Zr2Ni4GaSb in No. 12 by PBEsol => volume of the conventional unit cell (Z = 2) 237.8 Å³, volume per atom 14.86 Å³
Zn3CrO6 in No. 146 by PBEsol => cell volume (hexagonal axes, 30 atoms) 319.8 Å³
Si2GeC in No. 8 by LDA => unit cell volume (Z = 4) 233.1 Å³
BN in P-6m2 by LDA => volume of the unit cell (4 atoms) 34.45 Å³
La4PtPS2 in No. 10 by r2SCAN => cell volume V (8 atoms) 214.9 Å³
HfZrSeTe3 in No. 1 by rVV10 => cell volume 181.3 Å³, number of formula units Z 1
Ir4PtNi in No. 6 by MACE-MPA-0 (machine-learned potential) => unit cell volume 169.5 Å³, number of formula units Z 2
HfNbFe4 in F-43m by r2SCAN => unit cell volume (Z = 4) 337.4 Å³
Zr2WSi2 in P4/mbm by r2SCAN => unit cell volume 170.3 Å³, number of atoms in the cell 10
Al2O3 in R-3 by rigid-ion Morse (force field) => cell volume V (hexagonal axes) 258.8 Å³, number of formula units Z 6
ZrMoC2 in No. 187 by r2SCAN => conventional cell volume 45.62 Å³, number of formula units Z 1, volume per atom 11.40 Å³
ZrTiGeSi3 in No. 5 by LDA => cell volume V 181.8 Å³, number of formula units Z 2, volume per atom 15.15 Å³
ScB2N3 in C2/m by PBE => unit-cell volume 219.1 Å³, number of formula units Z 4
TaCo3Al2 in No. 123 by optB88-vdW => unit cell volume 74.17 Å³, number of formula units Z 1
Ca3MgO4 in I-43m by r2SCAN => cell volume (Z = 8) 812.8 Å³
SrPbH4 in No. 187 by LDA => unit-cell volume 72.13 Å³, number of formula units Z 1